Compound & Symmetry & Method & Result \\
\hline
Y$_8$C$_3$Se$_4$S & R$\bar{3}$m & r²SCAN & (ρλ)_max (worst transport axis) 31.4 ×10⁻¹⁶ Ω m² \\
ordered Zr$_{0.5}$Ti$_{0.5}$Ir & Cmcm & r²SCAN & (ρλ)_max (worst transport axis) 93.0 ×10⁻¹⁶ Ω m² \\
ScCo$_4$Sb$_2$ & P4$_2$/mnm & r²SCAN & (ρλ)_max (worst transport axis) 50.3 ×10⁻¹⁶ Ω m²; spin polarization of the current 57 % \\
Sr$_4$Au$_5$Ge$_2$ & P2/m & r²SCAN & (ρλ)_max (worst transport axis) 40.3 ×10⁻¹⁶ Ω m² \\
Y2PdGa & P21/m & r²SCAN & (ρλ)_max (worst transport axis) 29.5 ×10⁻¹⁶ Ω m² \\
Ba8Pd5Pt & I-4 & r²SCAN & (ρλ)_max (worst transport axis) 55.3 ×10⁻¹⁶ Ω m² \\
Mg$_3$Pd$_{12}$In & P4/mmm & r²SCAN & (ρλ)_max (worst transport axis) 14.8 ×10⁻¹⁶ Ω m² \\
Sc$_3$Zn$_2$Al$_2$ & C2/m & r²SCAN & (ρλ)_max (worst transport axis) 31.1 ×10⁻¹⁶ Ω m² \\
Sc$_6$CoGa$_2$ & P$\bar{6}$2m & r²SCAN & (ρλ)_max (worst transport axis) 52.1 ×10⁻¹⁶ Ω m²; spin polarization of the current 14 % \\
LuNi$_4$As$_2$ & P4$_2$/mnm & r²SCAN & (ρλ)_max (worst transport axis) 23.8 ×10⁻¹⁶ Ω m² \\
In$_3$Ga$_8$Sn$_3$ & Immm & r²SCAN & (ρλ)_max (worst transport axis) 14.8 ×10⁻¹⁶ Ω m² \\
CaRu$_2$C$_2$ & I4/mmm & r²SCAN & (ρλ)_max (worst transport axis) 41.0 ×10⁻¹⁶ Ω m² \\
Fe$_2$Rh$_3$Pt$_4$ & C2/m & r²SCAN & (ρλ)_max (worst transport axis) 20.1 ×10⁻¹⁶ Ω m² \\
Sr3ScZr2As6 & C2/m & r2SCAN+rVV10 & (ρλ)_max (worst transport axis) 68.3 ×10⁻¹⁶ Ω m² \\
BaMg$_{11}$Zn & C2/m & r²SCAN & (ρλ)_max (worst transport axis) 26.2 ×10⁻¹⁶ Ω m² \\
Cu$_5$Au$_6$Ge & Cmmm & r²SCAN & (ρλ)_max (worst transport axis) 11.8 ×10⁻¹⁶ Ω m² \\
Sr$_5$Ga$_9$ & Cmcm & r²SCAN & (ρλ)_max (worst transport axis) 70.2 ×10⁻¹⁶ Ω m² \\
NbWB$_2$ & Pmc2$_1$ & r²SCAN & (ρλ)_max (worst transport axis) 11.2 ×10⁻¹⁶ Ω m² \\
ScHf2Ge2 & P4/mbm & r²SCAN & (ρλ)_max (worst transport axis) 27.0 ×10⁻¹⁶ Ω m²; spin polarization of the current 37 % \\
Ca$_2$Y$_3$Se$_6$ & C2/m & r2SCAN+rVV10 & (ρλ)_max (worst transport axis) 45.0 ×10⁻¹⁶ Ω m² \\
YSc$_2$NiCu$_2$Al$_3$ & Amm2 & r²SCAN & (ρλ)_max (worst transport axis) 16.0 ×10⁻¹⁶ Ω m² \\
La$_6$Si$_2$Te$_3$S & C2/m & r2SCAN+rVV10 & (ρλ)_max (worst transport axis) 38.0 ×10⁻¹⁶ Ω m² \\
Hf$_2$ZrNi$_2$AuZn$_3$ & Amm2 & r²SCAN & (ρλ)_max (worst transport axis) 32.4 ×10⁻¹⁶ Ω m² \\
Ti$_3$CoAl$_3$Si$_2$ & P$\bar{6}$2m & r²SCAN & (ρλ)_max (worst transport axis) 25.9 ×10⁻¹⁶ Ω m²; spin polarization of the current -15 % \\